Simulation summary

* Pb2MgBr6 (C2/m): r²SCAN shifted to the HSE06 gap + SOC refractive index at long wavelengths 2.23, electronic permittivity 4.96, refractive index at 589 nm 2.35, birefringence at long wavelengths 0.052, birefringence at 589 nm 0.066, Abbe number 13
* C26H20N2S6 (P-1): r²SCAN+rVV10 shifted to the HSE06 gap refractive index at long wavelengths 2.29, electronic permittivity 5.23, birefringence at long wavelengths 0.928, birefringence at 589 nm 0.938, onset of direct absorption at 1 per μm 1.29 eV
* rutile-type CaBr2 (P42/mnm): r²SCAN+rVV10 shifted to the HSE06 gap refractive index at long wavelengths 1.74, electronic permittivity 3.04, refractive index at 589 nm 1.77, birefringence at long wavelengths 0.024, birefringence at 589 nm 0.025, Abbe number 36
* RhICl2 (C2/m): r²SCAN+rVV10 shifted to the HSE06 gap refractive index at long wavelengths 2.48, electronic permittivity 6.17, refractive index at 589 nm 2.76, birefringence at long wavelengths 0.355, birefringence at 589 nm 0.474, onset of direct absorption at 1 per μm 2.51 eV